First-principles data

crystal  space group  system  method  remark  result
La2MgCrO6  C2/m  -  r2SCAN+U  -  distance to the convex hull 0.0 meV atom⁻¹; calculated density 6.34 g/cm^3
rhombohedral BaSnF6 (10-10) grown on hexagonal CdSe (11-20)  -  -  r2SCAN+rVV10  -  separation work 0.326 J/m²; smallest cross-interface atomic separation 2.45 angstrom; potential step due to the interface dipole -0.218 eV
Cs2F6KTl3  #12  -  r2SCAN meta-GGA  -  distance to the convex hull 38 meV atom⁻¹; cohesive energy per atom 3.49 eV/atom; calculated density 6.15 g/cm^3; formation energy E_f calculated with spin–orbit coupling (SOC) -2.301 eV/atom
Ho3Tl5  #63  -  r2SCAN meta-GGA  -  volume 26.1 Å³/atom
chalcopyrite AgAlTe2  -  -  r2SCAN+rVV10  -  electric field gradient (EFG) Vzz at tellurium nuclei -19.5 ×10²¹ V/m²; Te quadrupolar asymmetry parameter ηQ 0.82
Mg5NbO6  #12  -  MACE-MPA-0 (machine-learned potential)  without LO-TO splitting  highest Γ-point phonon frequency 570 1/cm
YIrSn  P-62m  193Ir Mössbauer spectrum  r2SCAN meta-GGA  -  mean IS (vs. metallic Ir) 0.65 mm/s
stannite-type CuInSe4Zn2  -  point defect Zn_In, under the most favorable growth conditions for the defect  r2SCAN with HSE06 band edges  further charges may be stable  formation energy (EF = Eg/2) 0.20 eV
CaLaNpO6  #163  -  r2SCAN + SOC  -  magnitude of the valence-band spin splitting 0.00 meV; valence-band spin-splitting coefficient α 0.00 eV Å; conduction-band spin splitting Δc 0.00 meV; conduction band spin splitting parameter αc 0.00 eV Å
Na4Te8UY3  #166  -  HSE06 hybrid DFT  -  calculated band-gap energy 1.30 eV
Mn2Ge  P63/mmc  -1% uniaxial strain along [0001]  mBEEF  doubtful  volume 13.5 Å³/atom
MgSeTeZn  #160  -  r2SCAN meta-GGA  -  magnetic moment per atom 0.00 Bohr magnetons per atom